First-principles data

Compound & Symmetry & Case & Method & Γ$_{4ph}$/Γ$_{total}$ of heat-carrying phonons at 300 K (r2SCAN+U, BTE) [%] & Thermal-conductivity-weighted median phonon mean free path Λ$_{50}$ at 300 K (Boltzmann transport, r2SCAN with Hubbard U) [nm] \\
\hline
V6Si4O17 & P1 & temperature: 300 & r2SCAN+U & 15.9 & 32.6 \\